DFT results

At the PBEsol level, KAlTe2 (potassium aluminum telluride) [I4/mcm] shows a conventional cell volume (16 atoms) of 499.3 Å³ and a volume per atom of 31.20 Å³.

At the r2SCAN+rVV10 level, Ta4C3O2 [R-3m] shows a volume of the conventional unit cell (hexagonal axes) of 305.9 Å³ and a number of formula units Z of 3.

According to r2SCAN, ThCoGe2 [Cmcm] has a unit cell volume (Z = 4) of 295.4 Å³.

At the PBE level, zirconium monogermanide (ZrGe) [Cmcm] shows a cell volume (Z = 4) of 151.2 Å³.

At the r2SCAN+U level, nickel orthosilicate spinel shows a cell volume of 523.0 Å³, a number of formula units Z of 8 and a volume per atom of 9.340 Å³.

According to MACE-MPA-0 (machine-learned potential), spinel manganese thiochromite (remark: not the ground state) has a unit cell volume of 1080 Å³ and a number of formula units Z of 8.

At the r2SCAN level, ScTi6Mn8AlH2 [P4/mmm] shows a volume of the unit cell (Z = 1) of 246.4 Å³.

According to r2SCAN, Ti2VMoSi8 (titanium vanadium molybdenum silicide) [C222] has a unit-cell volume (24 atoms) of 322.4 Å³.

At the PBE level, Cs2MgTiS4 [Fddd] shows a volume of the conventional unit cell of 2195 Å³ and a number of formula units Z of 8.

According to B3PW91, CdCaPH [R-3m] has a volume of the unit cell (hexagonal axes) of 458.9 Å³ and a number of formula units Z of 6.

According to r2SCAN, Ti2MoC (titanium molybdenum carbide) [C2/m] has a cell volume of 105.9 Å³, a number of atoms in the cell of 8 and a volume per atom of 13.23 Å³.

At the r2SCAN level, Sc4Sb2PS [P4/mmm] shows a unit cell volume (8 atoms) of 176.4 Å³.

At the PET-OMAD-S (machine-learned potential) level, Au2MgZnPt8 intermetallic [Cm] shows a volume of the unit cell of 366.0 Å³ and a number of formula units Z of 2.

At the HSE06 level, In5N2As3 [I-4m2] shows a volume of the unit cell of 446.7 Å³, a number of formula units Z of 2 and a volume per atom of 22.33 Å³.

At the PBEsol level, LaYP2 (lanthanum yttrium phosphide) [R-3m] shows a cell volume (hexagonal axes, 12 atoms) of 291.2 Å³.

According to r2SCAN, Nb4KO5F [P4/mmm] has a unit cell volume of 145.2 Å³ and a number of formula units Z of 1.

According to r2SCAN, Lu2CSb [P63/mmc] has a unit cell volume (Z = 2) of 162.9 Å³.

According to r2SCAN+rVV10, La2Ru [I4/mmm] has a volume of the unit cell (6 atoms) of 174.9 Å³.

According to HISS, Ca3LaFe4C4 [I4mm] has a unit cell volume (Z = 2) of 392.8 Å³.

According to HSE06, WCo7 [Fm-3m] (remark: doubtful) has a unit cell volume of 394.7 Å³ and a number of formula units Z of 4.

At the r2SCAN+rVV10 level, Sr3Hg2P4 (strontium mercury phosphide) [C2/m] shows a cell volume (18 atoms) of 439.6 Å³ and a volume per atom of 24.42 Å³.

At the EAM (force field) level, TaNi7 [Fm-3m] shows a unit cell volume (32 atoms) of 366.4 Å³.

At the r2SCAN level, Al3BC [P63/mmc] shows a conventional cell volume of 120.8 Å³ and a number of formula units Z of 2.

At the r2SCAN+rVV10 level, Ti2TaS5 (titanium tantalum sulfide) [P-1] shows a unit cell volume of 292.0 Å³, a number of atoms in the cell of 16 and a volume per atom of 18.25 Å³.